Simulation summary

compound; space group; case; theory; remark; result
rock-salt CdS; -; Y substituting for Cd; r²SCAN with HSE06 band edges; Its formation energy is below zero at every Fermi level, so either the crystal takes up this defect in bulk, or a competing phase that would limit it isn't listed; "(+/0) level relative to the valence band maximum 1.23 eV; (+/0) level's depth below the conduction band minimum 0.00 eV"
fergusonite NbLuO4; C2/c; O vacancy, site 8f at 0.25 0.03 0.79; r²SCAN with HSE06 band edges; -; "(2+/+) level relative to the valence band maximum 3.35 eV; (2+/+) level's depth below the conduction band minimum 1.88 eV; (+/0) level relative to the valence band maximum 3.84 eV; (+/0) level's depth below the conduction band minimum 1.39 eV; (0/−) level relative to the valence band maximum 4.61 eV; (0/−) level's depth below the conduction band minimum 0.62 eV"
Be2PN3; Cmc21; Mn substituting for Be; hybrid DFT (HSE06); -; "(−/2−) level relative to the valence band maximum 5.99 eV; (−/2−) level's depth below the conduction band minimum 0.34 eV; (2−/3−) level relative to the valence band maximum 6.26 eV; (2−/3−) level's depth below the conduction band minimum 0.07 eV"
chalcopyrite Ga2AsP; -; O substituting for As; hybrid DFT (HSE06); -; "(+/−) level relative to the valence band maximum 1.20 eV; (+/−) level's depth below the conduction band minimum 0.86 eV"
amorphous germanium-oxygen (33.3 at.% Ge and 66.7 at.% O); -; O interstitial, mean over sites; hybrid DFT (HSE06); "this method failed its lab check; a learned potential made the glass"; "(+/0) level relative to the valence band maximum 1.59 eV; (+/0) level's depth below the conduction band minimum 3.64 eV; (0/−) level relative to the valence band maximum 3.71 eV; (0/−) level's depth below the conduction band minimum 1.51 eV; (−/2−) level relative to the valence band maximum 3.00 eV; (−/2−) level's depth below the conduction band minimum 2.23 eV"
zinc-blende BeTe; -; Sb substituting for Te; r²SCAN with HSE06 band edges; further charges may be stable; "(0/−) level relative to the valence band maximum 0.80 eV; (0/−) level's depth below the conduction band minimum 1.89 eV"
cubic In2O3; -; C substituting for O neighboring Al substituting for In; hybrid DFT (HSE06); -; "(4+/2+) level relative to the valence band maximum 2.25 eV; (4+/2+) level's depth below the conduction band minimum 0.35 eV"
Hg2ZnTe3; Cc; interstitial H; DD-RSH-CAM; -; "(+/0) level relative to the valence band maximum 0.89 eV; (+/0) level's depth below the conduction band minimum 0.00 eV"
GaZn3AgS5; P1; S vacancy, site 1a at 0.1 0.13 0.4; r²SCAN with HSE06 band edges; further charges may be stable; "(2+/0) level relative to the valence band maximum 0.99 eV; (2+/0) level's depth below the conduction band minimum 1.86 eV; (0/2−) level relative to the valence band maximum 2.54 eV; (0/2−) level's depth below the conduction band minimum 0.31 eV"
wurtzite BeO; -; Be vacancy neighboring a Be vacancy; DFT (r2SCAN); "v_Be–v_Be(-3) may not be converged; v_Be–v_Be can rearrange into a lower defect"; (2−/3−) level relative to the valence band maximum 2.38 eV
CaBi2O4; C2/c; Ca on Bi's site, site 8f at 0.08 0.26 0.99; hybrid DFT (HSE06); -; "(+/−) level relative to the valence band maximum 0.96 eV; (+/−) level's depth below the conduction band minimum 2.71 eV"
Mg2SeS; P3m1; F on S's site; hybrid DFT (HSE06); -; "(+/0) level relative to the valence band maximum 3.06 eV; (+/0) level's depth below the conduction band minimum 0.79 eV; (0/−) level relative to the valence band maximum 3.32 eV; (0/−) level's depth below the conduction band minimum 0.54 eV"
monoclinic Cu2SiS3; -; F substituting for S, site 4a at 0.38 0.24 0.62; hybrid DFT (HSE06); -; "(+/−) level relative to the valence band maximum 1.28 eV; (+/−) level's depth below the conduction band minimum 1.17 eV"
V2Sr2O7; C2/m; H interstitial defect; r²SCAN with HSE06 band edges; -; "(+/0) level relative to the valence band maximum 3.42 eV; (+/0) level's depth below the conduction band minimum 1.48 eV; (0/−) level relative to the valence band maximum 4.69 eV; (0/−) level's depth below the conduction band minimum 0.20 eV"
zinc-blende MgS; -; H interstitial defect; hybrid DFT (HSE06); -; "(+/−) level relative to the valence band maximum 2.58 eV; (+/−) level's depth below the conduction band minimum 1.94 eV"
amorphous zirconium-silicon-oxygen (16.7 at.% Zr, 16.7 at.% Si and 66.7 at.% O); -; B interstitial defect, mean over sites; DFT (r2SCAN); "the same calculation in HSE06 failed its lab check; a learned potential made the glass"; "(3+/2+) level relative to the valence band maximum 3.27 eV; (2+/+) level relative to the valence band maximum 2.95 eV; (3+/+) level relative to the valence band maximum 3.11 eV"
Ti4BaO9; Pmmn; N substituting for O, site 4e at 0.25 0.6 0.94; r²SCAN with HSE06 band edges; -; "(3+/2+) level relative to the valence band maximum 1.41 eV; (3+/2+) level's depth below the conduction band minimum 3.02 eV"
AlIn3As4; P-43m; As interstitial; r²SCAN+rVV10 with HSE06 band edges; further charges may be stable; "(3+/+) level relative to the valence band maximum 0.22 eV; (3+/+) level's depth below the conduction band minimum 0.81 eV"
chalcostibite-type CuSbSe2; -; Sb antisite on the Cu site; hybrid DFT (HSE06); further charges may be stable; "(2+/+) level relative to the valence band maximum 1.17 eV; (2+/+) level's depth below the conduction band minimum 0.04 eV; (+/0) level relative to the valence band maximum 1.20 eV; (+/0) level's depth below the conduction band minimum 0.01 eV"
Al2SrGeO6; C2/c; O interstitial; hybrid DFT (HSE06); -; "(2+/+) level relative to the valence band maximum 0.42 eV; (2+/+) level's depth below the conduction band minimum 5.19 eV; (+/0) level relative to the valence band maximum 0.53 eV; (+/0) level's depth below the conduction band minimum 5.08 eV; (0/2−) level relative to the valence band maximum 2.86 eV; (0/2−) level's depth below the conduction band minimum 2.75 eV"
Zn2Rb2AsP; P-6m2; Al substituting for Zn, site 1f at 2/3 1/3 0.5; r²SCAN+rVV10 with HSE06 band edges; -; "(+/0) level relative to the valence band maximum 0.93 eV; (+/0) level's depth below the conduction band minimum 0.25 eV"
double perovskite ScCa2SbO6; -; Li substituting for Ca; hybrid DFT (HSE06); further charges may be stable; "(+/0) level relative to the valence band maximum 0.47 eV; (+/0) level's depth below the conduction band minimum 5.32 eV; (0/−) level relative to the valence band maximum 0.76 eV; (0/−) level's depth below the conduction band minimum 5.02 eV"
SrS3; P-421m; Br on S's site, site 4e at 0.18 0.68 0.47; r²SCAN with HSE06 band edges; -; "(+/0) level relative to the valence band maximum 0.77 eV; (+/0) level's depth below the conduction band minimum 1.82 eV; (0/−) level relative to the valence band maximum 1.40 eV; (0/−) level's depth below the conduction band minimum 1.18 eV"
Be2MgS3; Cc; F substituting for S, site 4a at 0.35 0.4 0.09; hybrid DFT (HSE06); -; "(+/0) level relative to the valence band maximum 3.44 eV; (+/0) level's depth below the conduction band minimum 0.68 eV; (0/−) level relative to the valence band maximum 3.67 eV; (0/−) level's depth below the conduction band minimum 0.44 eV"
NdKS2; R-3m; Pm substituting for Nd; hybrid DFT (HSE06); 4f levels left out; "(2+/0) level relative to the valence band maximum 0.04 eV; (2+/0) level's depth below the conduction band minimum 3.09 eV"
amorphous indium-gallium-zinc-oxygen (14.3 at.% In, 14.3 at.% Ga, 14.3 at.% Zn and 57.1 at.% O); -; Ni substituting for Ga, mean over sites; hybrid DFT (HSE06); "this method failed its lab check; a learned potential made the glass"; "(0/−) level relative to the valence band maximum 1.64 eV; (0/−) level's depth below the conduction band minimum 1.05 eV"
Te2SeO7; Pmn21; Sb substituting for Te; r²SCAN+rVV10 with HSE06 band edges; -; "(+/−) level relative to the valence band maximum 1.78 eV; (+/−) level's depth below the conduction band minimum 2.77 eV"
FrScSe2O8; P-3; Zn substituting for Sc; r²SCAN with HSE06 band edges; further charges may be stable; "(0/−) level relative to the valence band maximum 1.89 eV; (0/−) level's depth below the conduction band minimum 4.32 eV"
Ca(N3)2; Fddd; C on N's site, site 16g at 0.12 0.12 0.5; hybrid DFT (HSE06); further charges may be stable; "(0/−) level relative to the valence band maximum 1.64 eV; (0/−) level's depth below the conduction band minimum 3.13 eV"
NaPO3; P-1; Cu interstitial defect; hybrid DFT (HSE06); -; "(2+/+) level relative to the valence band maximum 1.62 eV; (2+/+) level's depth below the conduction band minimum 5.58 eV; (+/−) level relative to the valence band maximum 5.06 eV; (+/−) level's depth below the conduction band minimum 2.14 eV"
CaB4O7; Pmn21; Li substituting for Ca; DD-RSH-CAM; further charges may be stable; "(0/−) level relative to the valence band maximum 2.36 eV; (0/−) level's depth below the conduction band minimum 8.68 eV"
Zn7MgSe8; F-43m; Li substituting for Zn, site 4b at 0.5 0.5 0.5; hybrid DFT (HSE06); -; "(+/0) level relative to the valence band maximum 0.03 eV; (+/0) level's depth below the conduction band minimum 2.46 eV; (0/−) level relative to the valence band maximum 0.13 eV; (0/−) level's depth below the conduction band minimum 2.36 eV"